Q: What does optB88-vdW give for alpha-titanium (P6<sub>3</sub>/mmc)?
A: The unit cell volume (2 atoms) is 34.09 Å³.

Task: estimate the DFT-r2SCAN result for Ca3PbF8 (Pm-3m).
Answer: unit cell volume 172.7 Å³ and number of atoms in the cell 12

Task: estimate the DFT-PBEsol result for HgAl<sub>4</sub>As<sub>4</sub>Se (R3m).
Answer: cell volume V (hexagonal axes) 714.1 Å³ and number of formula units Z 3

Task: estimate the EAM (force field) result for intermetallic Pt<sub>3</sub>Ag<sub>2</sub> (C2/m).
Answer: conventional cell volume (10 atoms) 153.3 Å³

Task: estimate the r²SCAN+rVV10 result for TlAuH<sub>2</sub>F<sub>8</sub> (P-1).
Answer: conventional cell volume (12 atoms) 134.6 Å³

Task: estimate the DFT-r2SCAN result for Ba5OS4 (R-3m).
Answer: unit cell volume (hexagonal axes, Z = 3) 912.3 Å³

Q: What does DFT-r2SCAN give for FeSi-type OsSi (P213)?
A: The unit-cell volume is 107.7 Å³, the number of formula units Z is 4 and the volume per atom is 13.46 Å³.

Q: What does GFN1-xTB (tight binding) give for Ga2InAs3 (P3m1)?
A: The cell volume V is 147.3 Å³ and the number of atoms in the cell is 6.

Q: What does DFT-PBEsol give for PbSi<sub>3</sub>Ge<sub>4</sub> (P3m1)?
A: The unit cell volume (8 atoms) is 188.8 Å³.

Task: estimate the PET-MAD-S 1.6 (machine-learned potential) result for the calcium indium arsenide CaInAs (P6<sub>3</sub>/mmc).
Answer: unit cell volume 152.9 Å³ and number of atoms in the cell 6

Task: estimate the PET-OMat-S (machine-learned potential) result for the barium cobalt germanide Ba<sub>2</sub>Co<sub>5</sub>Ge<sub>4</sub> (C2/m).
Answer: volume of the unit cell 424.0 Å³ and number of formula units Z 2

Q: What does PBE+D3(BJ) give for the niobium tungsten selenide NbWSe<sub>4</sub> (Cm)?
A: The cell volume is 242.7 Å³, the number of atoms in the cell is 12 and the volume per atom is 20.23 Å³.

Task: estimate the DFT-r2SCAN result for the sodium barium strontium oxide Na<sub>4</sub>BaSrO<sub>4</sub> (P-3m1).
Answer: unit cell volume 159.0 Å³, number of formula units Z 1 and volume per atom 15.90 Å³

Task: estimate the DFT-r2SCAN result for RaPb<sub>2</sub>TeSe<sub>2</sub> (P-3m1).
Answer: conventional cell volume (6 atoms) 208.2 Å³

Task: estimate the PET-MAD-S 1.6 (machine-learned potential) result for the cesium magnesium tin arsenide CsMg<sub>2</sub>Sn<sub>2</sub>As<sub>3</sub> (Pmmm).
Answer: unit cell volume 240.6 Å³ and number of atoms in the cell 8

Q: What does DFT (LDA) give for intermetallic Nb<sub>2</sub>Tl (I4/mmm)?
A: The unit-cell volume is 113.6 Å³ and the number of atoms in the cell is 6.

Q: What does r²SCAN+rVV10 give for intermetallic K<sub>2</sub>TlBi<sub>2</sub> (Pnma)?
A: The volume of the unit cell is 1553 Å³ and the number of formula units Z is 8.

Task: estimate the DFT-r2SCAN result for the manganese rhodium aluminum germanide Mn<sub>2</sub>Rh<sub>4</sub>AlGe (P4/nmm).
Answer: cell volume 218.1 Å³ and number of atoms in the cell 16

Q: What does DFT-r2SCAN give for the terbium nickel silicide Tb<sub>3</sub>Ni<sub>4</sub>Si<sub>4</sub> (Immm)?
A: The conventional cell volume is 364.3 Å³, the number of formula units Z is 2 and the volume per atom is 16.56 Å³.

Q: What does DFT-PBEsol give for FeB-type titanium monosilicide?
A: The cell volume (Z = 4) is 116.4 Å³.

Task: estimate the DFT-PBE result for HB<sub>2</sub>O<sub>2</sub> (Fdd2).
Answer: cell volume (Z = 16) 2339 Å³

Task: estimate the DFT-r2SCAN result for intermetallic TaAlRu<sub>2</sub> (P4/mmm).
Answer: unit cell volume (4 atoms) 58.19 Å³

Task: estimate the DFT-PBE result for ZrSi3O8 (R3m).
Answer: conventional cell volume (hexagonal axes) 727.7 Å³ and number of formula units Z 3

Q: What does r²SCAN+rVV10 give for MgTiSb2F12 (P3)?
A: The conventional cell volume is 226.2 Å³ and the number of formula units Z is 1.